We ran r2SCAN+rVV10 on the tetragonal AlGaAs2(100) [zincblende (110)]/tetragonal zinc tin phosphide (110) interface and found that its ideal work of adhesion is 1.98 J/m^2, its shortest interatomic distance across the interface is 2.35 Å and its potential energy step across the interfacial dipole layer is -0.11 eV. When ZrMoO5 (C2/c) is calculated with r2SCAN, the electron effective mass m* is 1.30 m₀. We ran r2SCAN on Ti2NiRu intermetallic (#123) and found that its shear modulus μ is 76.7 GPa, its Young's modulus of elasticity is 203 GPa, its Poisson ratio is 0.32, its crystal density is 7.59 g/cc, its K is 193 GPa and its universal anisotropy index A^U is 0.15. We ran r2SCAN on Sr2Zn3Ga5 intermetallic (#115) and found that its Fermi-level density of states is 0.35 per eV per atom. When Cl6 Ga2 I2 Mn1 (#12) is calculated with HSE06, the calculated direct gap Eg^dir is 3.84 eV and the calculated band gap including spin-orbit coupling is 3.64 eV. When CePt intermetallic (#63) is calculated with r2SCAN, the heat of formation is -1.21 eV per atom. In experiments on it, the formation enthalpy is -207.6 kJ/mol (298 K, high temperature calorimetry). We ran r2SCAN with HSE06 band edges on Li at the Zn position (LiZn) in barium zinc molybdenum oxide Ba2ZnMoO6 (#225) and found that its number of unpaired electrons (q = +2) is 1, its number of unpaired electrons (q = +1) is 0.00 and its number of unpaired electrons (q = -1) is 0.00. We ran r2SCAN on CaCoPtGe2 (I-4m2) and found that its net magnetic moment μ is 0.00 Bohr magnetons per atom. We ran r2SCAN on La4RhIn12 intermetallic (#229) and found that its electric field gradient Vzz at La is 5.20 ×10²¹ V/m², its quadrupole asymmetry parameter for lanthanum is 0.00, its La quadrupolar coupling constant CQ (absolute value) is 25.9 MHz, its highest La NQR frequency is 5.55 MHz and its electric field gradient Vzz at Rh is 0.00 ×10²¹ V/m². When Gd at the Sr position (GdSr) in C1 Cl2 N2 Sr2 (#12) is calculated with r2SCAN with HSE06 band edges (remark: further charges may be stable), the number of unpaired non-4f electrons (q = +1) is 0.00 and the number of unpaired non-4f electrons (q = 0) is 1. When Bi1 O1 S1 (#139) is calculated with r2SCAN+rVV10 (remark: elastically unstable), the crystal density is 7.64 g/cc. When La4Pd12Cu intermetallic (#229) is calculated with r2SCAN, the Fermi-level density of states is 0.22 per eV per atom. We ran r2SCAN on CrSO6 (P4/mmm) and found that its heat of formation is -0.61 eV per atom. When Ag5Bi (Cmmm) is calculated with r2SCAN, the electric field gradient Vzz at Bi is 11.9 ×10²¹ V/m², the quadrupole asymmetry parameter for bismuth is 0.02, the Bi quadrupolar coupling constant CQ (absolute value) is 121 MHz and the highest Bi NQR frequency is 20.2 MHz. We ran r2SCAN on Zr2NiPd3Al2 intermetallic (#156) and found that its Zr 4d partial density of states at the Fermi level per eV per Zr atom is 1.04, its Ni 3d partial density of states at the Fermi level per eV per Ni atom is 0.34, its Pd 4d partial density of states at the Fermi level per eV per Pd atom is 0.17 and its Al 3p partial density of states at the Fermi level per eV per Al atom is 0.81. When a dilute Al solute in Co4Pt5 (I4/mmm) is calculated with r2SCAN (remark: it replaces Co; with a chemical potential of -0.1 eV for the replaced atom), the solution energy relative to the elemental solute is -2.02 eV.